Task: estimate the r2SCAN result for Ba4 Ga3 Si20 (#223) (remark: metallic, and in good metals electrons carry most of the heat).
Answer: bulk over shear modulus 1.42, longitudinal sound speed 6.32 km/s, transverse sound speed 3.81 km/s, mean sound speed 4.21 km/s, Debye temperature 454 K and minimum lattice thermal conductivity 1.0 W/(m K)

Task: estimate the r2SCAN+rVV10 with HSE06 band edges result for Si vacancy in Ac3Si2S8I (C2/c) (in the growth that favours it most) (remark: further charges may be stable).
Answer: formation energy with Fermi level at valence band top (charge +4) -0.43 eV, formation energy with Fermi level at valence band top (charge +3) -0.10 eV, formation energy with Fermi level at valence band top (charge +2) -0.33 eV, formation energy with Fermi level at valence band top (charge +1) 1.16 eV, formation energy with Fermi level at valence band top (charge 0) 2.63 eV and formation energy with Fermi level at valence band top (charge -1) 4.74 eV